Computed values

Task: estimate the r2SCAN with spin–orbit coupling result for cubic scandium trihydride (remark: The undoped crystal's own electrons and holes change the coefficient by 10 μV/K or more up to 10²¹ per cm³ at 300 K, up to 10²¹ at 600 K and up to 10²¹ at 900 K, and the second set's often at heavier doping and lower temperature too. Those values, of which some even have their sign reversed, hang on the overlap, and on giving electrons and holes the same relaxation time. r2SCAN can close a real gap. HSE06 gives these bands no gap).
Answer: intrinsic S at 300 K -7 uV/K, intrinsic S at 600 K -9 uV/K and intrinsic S at 900 K -8 uV/K

Q: What does DFT-r2SCAN give for 121Sb Mössbauer spectroscopy of SnRh2SrSb in P4/nmm?
A: The δ_IS (Sb, rel. to InSb) is 1.24 mm/s, the Mössbauer quadrupole coupling of antimony is 8.04 mm/s, the EFG V_zz (Sb) is -18.3 ×10²¹ V/m² and the antimony electric field gradient (EFG) asymmetry parameter is 0.00.

Task: estimate the r2SCAN+rVV10 result for Bi4PtPd in P21/c.
Answer: NN Pd–Bi separation 2.77 Å and NN Pt–Bi separation 2.78 Å

Q: What does DFT-HSE06 give for NbCuCs2Se4 in Fddd?
A: The computed direct band gap is 2.91 eV.

Task: estimate the DFT-r2SCAN result for Sr4KSb3O12 in Im-3m.
Answer: energy above hull (E_hull) 129 meV/atom, cohesive energy 4.72 eV atom⁻¹, crystal density 5.53 g/cm³ and formation energy E_f calculated with spin–orbit coupling (SOC) -2.229 eV atom⁻¹

Task: estimate the r2SCAN for the defects, against the other code's G0W0 band edges result for pyrochlore yttrium pyrogermanate.
Answer: Fermi-level limit for hole doping measured upward from the one-shot GW valence band top 1.83 eV and n-type dopability limit E_C − E_F (E_C from one-shot GW) 0.86 eV

Task: estimate the r2SCAN with HSE06 band edges result for interstitial S in Na2Cu2ZrS4 in C2/m (in the growth that favours it most).
Answer: formation energy ΔE_f with the Fermi level at the center of the bandgap 1.76 eV

Q: What does r2SCAN+rVV10 give for the (1 0 0) facet of GaInMgTe4 in I-4?
A: The specific surface energy is 0.53 J m-2.